DFT results

tetragonal Mg2ZnNi [P4/mmm, No. 123]
functional: DFT (LDA)
unit cell volume: 58.23 Å³
number of formula units Z: 1

orthorhombic LaYPtPd [Amm2, No. 38]
functional: DFT-HSE06
unit cell volume (8 atoms): 190.8 Å³

rhombohedral ScMgNi5 [R3m, No. 160]
functional: DFT-r2SCAN
unit cell volume (hexagonal axes): 1617 Å³
number of atoms in the cell: 126

monoclinic W3MoS4Te2Se2 [Pm, No. 6]
functional: rev-vdW-DF2
unit cell volume (12 atoms): 245.7 Å³

tetragonal LaLiIn5 [P4/mmm, No. 123]
functional: BEEF-vdW
unit cell volume: 187.1 Å³
number of atoms in the cell: 7

monoclinic HfSi3O8 [C2/m, No. 12]
functional: DFT-PBE
unit cell volume: 218.4 Å³
number of formula units Z: 2

monoclinic potassium zirconium fluoride [C2/c, No. 15]
functional: DFT-PBEsol
unit cell volume: 517.7 Å³
number of atoms in the cell: 36

monoclinic MgHfMn2 [Cm, No. 8]
functional: DFT-r2SCAN
unit cell volume (Z = 16): 1149 Å³

monoclinic Cu2MgTiO4 [P2/c, No. 13]
functional: DFT-r2SCAN
unit cell volume (Z = 2): 181.0 Å³

orthorhombic ZrNiGa2 [Cmcm, No. 63]
functional: DFT-r2SCAN
unit cell volume (Z = 4): 244.5 Å³

orthorhombic VOClBr [Imm2, No. 44]
functional: PBE+D3(BJ)
unit cell volume (Z = 2): 156.1 Å³

KNbSe2 [P63/mmc]
functional: PET-OMAD-S (machine-learned potential)
unit cell volume: 177.4 Å³
number of formula units Z: 2
volume per atom: 22.18 Å³

rhombohedral lanthanum titanium trioxide [R-3c, No. 167]
functional: r²SCAN+U
unit cell volume (hexagonal axes, Z = 6): 375.9 Å³
volume per atom: 12.53 Å³

hexagonal Nb2CN [P6_3/mmc, No. 194]
functional: MACE-MPA-0 (machine-learned potential)
unit cell volume: 89.92 Å³
number of formula units Z: 2

rhombohedral NiCoTe6 [R-3, No. 148]
functional: DFT-r2SCAN
unit cell volume (hexagonal axes): 569.8 Å³
number of formula units Z: 3

orthorhombic LiY2O3H [Immm, No. 71]
functional: MACE-MPA-0 (machine-learned potential)
unit cell volume (Z = 2): 149.8 Å³

tetragonal TiMoRu2 [P4/mmm, No. 123]
functional: AM05
unit cell volume: 56.64 Å³
number of atoms in the cell: 4

tetragonal GaSCl [P-42_1m, No. 113]
functional: DFT-PBE
unit cell volume: 360.2 Å³
number of formula units Z: 4
volume per atom: 30.02 Å³

cubic PtSbS [P2_13, No. 198]
functional: DFT-r2SCAN
unit cell volume (12 atoms): 243.6 Å³

α-lithium iodate
functional: DFT-r2SCAN
unit cell volume: 133.5 Å³
number of formula units Z: 2

hexagonal Fe6AlGaSi4 [P6/mmm, No. 191]
functional: r²SCAN+rVV10
unit cell volume: 159.3 Å³
number of formula units Z: 1
volume per atom: 13.28 Å³

trigonal SnGeSi6 [P3m1, No. 156]
functional: DFT-r2SCAN
unit cell volume: 176.6 Å³
number of formula units Z: 1

orthorhombic SnGeO4 [Cmmm, No. 65]
functional: DFT (LDA)
unit cell volume: 124.5 Å³
number of formula units Z: 2
volume per atom: 10.37 Å³

orthorhombic MgAlInS4 [Imma, No. 74]
functional: DFT-PBE
unit cell volume (Z = 4): 590.5 Å³

Sr4La4Al7ReO24 [P-43m]
functional: DFT-r2SCAN
unit cell volume: 442.8 Å³
number of atoms in the cell: 40

GePb3 [P-4m2]
functional: DFT-r2SCAN
unit cell volume (4 atoms): 147.3 Å³
volume per atom: 36.81 Å³

cubic MgTiIrZn [F-43m, No. 216]
functional: DFT-HSE06
unit cell volume: 241.4 Å³
number of atoms in the cell: 16

Al4GeSiTe2 [Cm]
functional: r²SCAN+rVV10
unit cell volume (16 atoms): 416.0 Å³

Ba3Zn2NpO9 [P-3m1]
functional: DFT-r2SCAN
unit cell volume (15 atoms): 213.3 Å³

orthorhombic LaNi2PN [Cmcm, No. 63]
functional: MACE-MPA-0 (machine-learned potential)
unit cell volume: 272.1 Å³
number of formula units Z: 4
volume per atom: 13.60 Å³

T1-phase NaNbO3 [Cmcm]
functional: DFT-r2SCAN
unit cell volume (Z = 8): 471.2 Å³

BeCd2SeTe2 [Imm2]
functional: DFT-PBEsol
unit cell volume: 332.3 Å³
number of atoms in the cell: 12